Computed values

Formula & Symmetry & Method & Remark & Result \\
\hline
cubic In & Im-3m, No. 229 & HSE12s & - & unit cell volume 54.00 Å³; number of atoms in the cell 2 \\
tetragonal Rb$_5$Co$_2$F$_{12}$ & P4/m, No. 83 & r²SCAN+U & - & unit cell volume (Z = 1) 329.3 Å³ \\
orthorhombic WMo$_3$ & Immm, No. 71 & PET-MAD-S 1.6 (machine-learned potential) & - & unit cell volume 127.0 Å³; number of formula units Z 2 \\
orthorhombic PbZnF$_4$ & Cmc2$_1$, No. 36 & AM05 & - & unit cell volume (Z = 4) 342.9 Å³ \\
monoclinic ZrTaTi$_2$Si$_4$ & Pm, No. 6 & r2SCAN & - & unit cell volume (Z = 1) 124.6 Å³; volume per atom 15.57 Å³ \\
Ni4FePt3 & I4/mmm & MACE-MPA-0 (machine-learned potential) & - & unit cell volume 209.4 Å³; number of atoms in the cell 16 \\
trigonal CdZnS$_2$ & P-3m1, No. 164 & PBEsol & - & unit cell volume 72.09 Å³; number of atoms in the cell 4; volume per atom 18.02 Å³ \\
monoclinic CSi$_7$ & Cm, No. 8 & Tersoff (force field) & - & unit cell volume 272.9 Å³; number of atoms in the cell 16 \\
monoclinic Ba$_3$Au$_2$Si$_4$ & C2/m, No. 12 & r2SCAN & - & unit cell volume 480.8 Å³; number of atoms in the cell 18 \\
ScGaH4F2 & I4/mmm & SevenNet-0 (machine-learned potential) & - & unit cell volume (16 atoms) 211.0 Å³; volume per atom 13.19 Å³ \\
orthorhombic Pd$_8$NiPt & Cmmm, No. 65 & HSE06 & doubtful & unit cell volume 295.0 Å³; number of atoms in the cell 20 \\
TaNbCo3Cu & R3m & SevenNet-l3i5 (machine-learned potential) & - & unit cell volume (hexagonal axes) 235.1 Å³; number of atoms in the cell 18 \\
PbCdSn2Te4 & P2/m & PET-OMAD-S (machine-learned potential) & - & unit cell volume 244.6 Å³; number of atoms in the cell 8; volume per atom 30.58 Å³ \\
tetragonal URuSb$_2$ & P4/nmm, No. 129 & r2SCAN & doubtful & unit cell volume (8 atoms) 183.5 Å³; volume per atom 22.94 Å³ \\
orthorhombic InBNSb & Pmm2, No. 25 & PBE & - & unit cell volume (Z = 1) 76.60 Å³; volume per atom 19.15 Å³ \\
PtFe15 & Pm-3m & MACE-MPA-0 (machine-learned potential) & - & unit cell volume (16 atoms) 195.1 Å³; volume per atom 12.20 Å³ \\